| Formula | Space group | Functional | Result |
|---|---|---|---|
| RhMoTi2 | P4/mmm | r2SCAN meta-GGA | energy above hull (E_hull) 26 meV per atom; cohesive energy 5.65 eV per atom; density of states at the Fermi energy 0.82 per eV per atom; band-structure Sommerfeld coefficient γ_band 7.68 mJ/(mol K²); mass density 8.07 g cm⁻³ |
| Zr2PtSi2 | Immm | r2SCAN meta-GGA | energy above hull (E_hull) 34 meV per atom; cohesive energy 6.38 eV per atom; density of states at the Fermi energy 0.48 per eV per atom; band-structure Sommerfeld coefficient γ_band 5.65 mJ/(mol K²); mass density 8.51 g cm⁻³; E_form (SOC) -1.096 eV per atom |
| Mg2Pt2Zn3 | C2/m | r2SCAN meta-GGA | energy above hull (E_hull) 37 meV per atom; cohesive energy 3.31 eV per atom; density of states at the Fermi energy 0.34 per eV per atom; band-structure Sommerfeld coefficient γ_band 5.67 mJ/(mol K²); mass density 9.14 g cm⁻³; E_form (SOC) -0.549 eV per atom |
| AlPt9Nb2 | P4/mmm | r2SCAN meta-GGA | energy above hull (E_hull) 56 meV per atom; cohesive energy 6.31 eV per atom; density of states at the Fermi energy 0.63 per eV per atom; band-structure Sommerfeld coefficient γ_band 17.8 mJ/(mol K²); mass density 17.69 g cm⁻³; E_form (SOC) -0.654 eV per atom |